r2SCAN+rVV10+SOC run on Td-Te₂W finished: cell volume V = 315.1 Å³, number of atoms in the cell = 12
hybrid DFT (HSE06) run on monoclinic F₃InMn (space group C2/m) (remark: not the ground state) finished: cell volume V (20 atoms) = 377.5 Å³
r2SCAN+rVV10 run on monoclinic Cl₁₂K₂Sn₅ (space group C2/m) finished: cell volume V = 1097 Å³, number of formula units Z = 2
DFT (LDA) run on trigonal HfSSe (space group P3m1) finished: cell volume V = 66.54 Å³, number of formula units Z = 1